First-principles data

[r2SCAN] Au4Zn2In [R-3m, no. 166]: bulk resistivity times mean free path along the axis where the product is largest = 13.6 ×10⁻¹⁶ Ω m²
[r²SCAN+U] Ag2CuBrCl3 [R-3m]: bulk resistivity times mean free path along the axis where the product is largest = 52.2 ×10⁻¹⁶ Ω m², charge-current spin polarization Pj = -97 %
[r2SCAN] NbPd14Zn [P4/mmm, no. 123]: bulk resistivity times mean free path along the axis where the product is largest = 14.5 ×10⁻¹⁶ Ω m²
[r²SCAN+rVV10] Ag2MnV2Te6 [C2/m]: bulk resistivity times mean free path along the axis where the product is largest = 102 ×10⁻¹⁶ Ω m², charge-current spin polarization Pj = -26 %
[r2SCAN] CeW2Si2C [P4/mmm, no. 123]: bulk resistivity times mean free path along the axis where the product is largest = 27.2 ×10⁻¹⁶ Ω m²
[r2SCAN] TiRh3Zn2 [P4/mmm]: bulk resistivity times mean free path along the axis where the product is largest = 17.5 ×10⁻¹⁶ Ω m²
[r2SCAN] Sc4Mg5 [I4/mmm, no. 139]: bulk resistivity times mean free path along the axis where the product is largest = 38.4 ×10⁻¹⁶ Ω m²
[r²SCAN+rVV10] Rb2LaPaS4 [P2/m, no. 10]: bulk resistivity times mean free path along the axis where the product is largest = 593 ×10⁻¹⁶ Ω m²
[r2SCAN] RhAg2Ga8 [C2/m, no. 12]: bulk resistivity times mean free path along the axis where the product is largest = 25.5 ×10⁻¹⁶ Ω m²
[r2SCAN] Ni2BeSi2 [P-3m1, no. 164]: bulk resistivity times mean free path along the axis where the product is largest = 14.1 ×10⁻¹⁶ Ω m²
[r2SCAN] La3Au2O [C2/c]: bulk resistivity times mean free path along the axis where the product is largest = 32.6 ×10⁻¹⁶ Ω m²
[r2SCAN] CePt2Zn [P6_3/mmc, no. 194]: bulk resistivity times mean free path along the axis where the product is largest = 24.3 ×10⁻¹⁶ Ω m²
[r2SCAN] In3GaSn [P2_1/m, no. 11]: bulk resistivity times mean free path along the axis where the product is largest = 17.1 ×10⁻¹⁶ Ω m²
[r2SCAN] Zr8C3N2 [C2/m, no. 12]: bulk resistivity times mean free path along the axis where the product is largest = 43.6 ×10⁻¹⁶ Ω m²
[r2SCAN] MnAgZn2 [P4/mmm, no. 123]: bulk resistivity times mean free path along the axis where the product is largest = 12.4 ×10⁻¹⁶ Ω m²
[r2SCAN] Mg2Ir2B [Immm, no. 71]: bulk resistivity times mean free path along the axis where the product is largest = 21.6 ×10⁻¹⁶ Ω m²
[r2SCAN] LaPt6B2 [P6/mmm]: bulk resistivity times mean free path along the axis where the product is largest = 16.0 ×10⁻¹⁶ Ω m²
[r2SCAN] V8Ru [I4/mmm, no. 139]: bulk resistivity times mean free path along the axis where the product is largest = 8.17 ×10⁻¹⁶ Ω m²
[r2SCAN] Hf2ZrNi2Rh2As4 [Pm, no. 6]: bulk resistivity times mean free path along the axis where the product is largest = 54.3 ×10⁻¹⁶ Ω m²
[r2SCAN] ordered Mg0.5Zn2.5Ni2 [P4/mmm, no. 123]: bulk resistivity times mean free path along the axis where the product is largest = 19.5 ×10⁻¹⁶ Ω m²
[r2SCAN] AgCuOS [P2_1/m, no. 11]: bulk resistivity times mean free path along the axis where the product is largest = 27.3 ×10⁻¹⁶ Ω m²
[r2SCAN] Sc2ZrAl [I4/mmm, no. 139]: bulk resistivity times mean free path along the axis where the product is largest = 24.8 ×10⁻¹⁶ Ω m²
[r2SCAN] Pt4Cu7 [P1, no. 1]: bulk resistivity times mean free path along the axis where the product is largest = 16.9 ×10⁻¹⁶ Ω m²
[r2SCAN] Ba3Ag2Sn9 [Immm]: bulk resistivity times mean free path along the axis where the product is largest = 48.7 ×10⁻¹⁶ Ω m²
[r²SCAN+rVV10] La5GaTe4 [I4/m, no. 87]: bulk resistivity times mean free path along the axis where the product is largest = 32.1 ×10⁻¹⁶ Ω m²
[r2SCAN] Y8C3As2 [C2/m, no. 12]: bulk resistivity times mean free path along the axis where the product is largest = 63.8 ×10⁻¹⁶ Ω m², charge-current spin polarization Pj = 31 %
[r²SCAN+rVV10] tantalum(IV) selenide [R-3m, no. 166]: bulk resistivity times mean free path along the axis where the product is largest = 63.6 ×10⁻¹⁶ Ω m²
[r2SCAN] V3Mo7 [C2/m, no. 12]: bulk resistivity times mean free path along the axis where the product is largest = 8.82 ×10⁻¹⁶ Ω m²
[r2SCAN] Ca2Rh3CuGe4 [P-4m2, no. 115]: bulk resistivity times mean free path along the axis where the product is largest = 27.8 ×10⁻¹⁶ Ω m²
[r2SCAN] YZr [Pbcm]: bulk resistivity times mean free path along the axis where the product is largest = 30.1 ×10⁻¹⁶ Ω m², charge-current spin polarization Pj = 9 %
[r2SCAN] Mg17Al11Si [Cm, no. 8]: bulk resistivity times mean free path along the axis where the product is largest = 23.7 ×10⁻¹⁶ Ω m²
[r²SCAN+rVV10] Y4Sb2PTe [P2/m, no. 10]: bulk resistivity times mean free path along the axis where the product is largest = 30.2 ×10⁻¹⁶ Ω m²